Calculated properties

formula & space group & functional & result \\
\hline
GaSiS & R-3m & hybrid DFT (HSE06) & unit cell volume (hexagonal axes) 414.7 Å³; number of atoms in the cell 18; volume per atom 23.04 Å³ \\
SnIn$_{2}$ZnO$_{6}$ & R3 & DFT (r2SCAN) & unit cell volume (hexagonal axes, 30 atoms) 363.5 Å³ \\